Calculated properties

When Li2GeS3 in Imm2 is calculated with r2SCAN, the average electron effective mass is 0.44 m_0.
When CaSr5As4 in P-3m1 is calculated with MVS, the average electron effective mass is 0.51 m_0.
When Eu7H12Br2 in P-6 is calculated with r2SCAN, the average electron effective mass is 2.10 m_0.
When InBO2 in P4_1 is calculated with r2SCAN, the average electron effective mass is 0.98 m_0.
We ran r2SCAN on YOF in Pnma and found that its average electron effective mass is 0.57 m_0.
We ran PBEsol on CdCN2 in R-3m ((0001) biaxial strain, ε = -2.4%) and found that its average electron effective mass is 0.71 m_0.
When LiVO2F2 in P2_1/m is calculated with r2SCAN, the average electron effective mass is 2.00 m_0.
When Rb3BS3 in P21/c is calculated with r2SCAN+rVV10, the average electron effective mass is 3.70 m_0.
We ran r2SCAN on SrSiS3 in C2/m and found that its average electron effective mass is 0.72 m_0.
When K3Ag3Sb2 in R-3m is calculated with r2SCAN, the average electron effective mass is 0.29 m_0.
We ran HSE06 on Rb6H4ClF in C2/m (at the lattice parameters of K6H4ClF) and found that its average electron effective mass is 0.54 m_0.
When Ba3F8 in Cm is calculated with r2SCAN, the average electron effective mass is 33.00 m_0.